Calculated properties

DFT-PBE predicts that Na$_3$AgGe$_2$S$_6$ (space group P1, No. 1) has a volume of the conventional unit cell (Z = 1) of 302.2 Å³.

PET-OMAD-S (machine-learned potential) gives AuAgZn2 (space group Fm-3m) a volume of the conventional unit cell (Z = 4) of 242.5 Å³.

revTPSS predicts that face-centered cubic iridium has a volume of the conventional unit cell (4 atoms) of 56.29 Å³ and a volume per atom of 14.07 Å³.

DFT (LDA) gives TaNb2WO8 (space group Cmm2) a volume of the conventional unit cell of 275.8 Å³ and a number of atoms in the cell of 24.

DFT-r2SCAN predicts that FrBiF$_6$ (space group Fm-3m, No. 225) has a volume of the conventional unit cell (32 atoms) of 1037 Å³.

SevenNet-0 (machine-learned potential) predicts that Ge$_3$C$_2$ (space group Imm2, No. 44) has a volume of the conventional unit cell of 277.2 Å³, a number of atoms in the cell of 20 and a volume per atom of 13.86 Å³.

DFT-r2SCAN predicts that ThNb$_4$C$_4$ (space group I4/m, No. 87) has a volume of the conventional unit cell of 252.7 Å³, a number of atoms in the cell of 18 and a volume per atom of 14.04 Å³.

PET-OMat-S (machine-learned potential) predicts that Fe2NiGa (space group F-43m) has a volume of the conventional unit cell of 189.6 Å³ and a number of atoms in the cell of 16.

DFT-HSE06 gives Al$_2$Ga$_2$S$_5$Se (space group C2, No. 5) a volume of the conventional unit cell of 362.4 Å³ and a number of atoms in the cell of 20.

DFT-HSE06 gives Zr$_6$Co$_4$AgAu (space group I4/mmm, No. 139) a volume of the conventional unit cell of 410.2 Å³ and a number of atoms in the cell of 24.

PET-OMat-S (machine-learned potential) predicts that Sr$_2$Mg$_2$ZnCu$_3$Si$_4$ (space group Cm, No. 8) has a volume of the conventional unit cell (24 atoms) of 453.2 Å³.

WC predicts that LiOsCa$_2$O$_6$ (space group Fm-3m, No. 225) has a volume of the conventional unit cell (Z = 4) of 443.6 Å³ and a volume per atom of 11.09 Å³.